Calculated properties

compound & symmetry & theory & remark & cell volume (Z = 1) [Å³] & volume per atom [Å³] \\
\hline
tetragonal Fe-Co-Ga compound FeCo₂Ga₃ & P4/mmm, No. 123 & vdW-DF2 & doubtful: the cell isn't fully relaxed & 78.29 & 13.05 \\